Calculated properties

compound  symmetry  case  functional  remark  electron band mass [m₀]
Mg6FeO8  Fm-3m  -  r²SCAN+U  -  1.30
Eu5(BO3)3Cl  C2221  -  r2SCAN  -  0.73
SrPbH2O2ClBr  P3m1  +1.6% strain along the [11-20] axis, no transverse cell relaxation  r2SCAN  -  0.52
Ce(HCO2)3 (cerium formate)  R3m  -  r²SCAN+U  -  41.00
Rb7Au3O2  I4/mmm  -  r2SCAN  -  0.57
Mg2Cd5STe6  Cm  -  r2SCAN  -  0.14
Sc4V2O9  P-3c1  -  r²SCAN+U  -  6.50
Ca2MnSe3  Pnma  -  r2SCAN  -  0.80
W2S3Te  C2/m  -  GLLB-SC  -  0.58
NiRhF6  P312  -  r²SCAN+U  -  13.00
Cs2BaCd2S4  C2/m  -  r²SCAN+rVV10  -  0.33
HgGa4As4Se  R3m  -  SCAN  doubtful: the gap is so narrow that the bands may be inverted  0.02
RbBeScSe3  P21/m  -  r²SCAN+rVV10  -  0.81
K3In3RuO8  R-3m  -  r2SCAN  -  8.60
Na5BiO5  C2/m  -  r2SCAN  -  0.44
RbNa2Mn3(P2O7)2Cl  C2/c  -  r²SCAN+U  -  0.49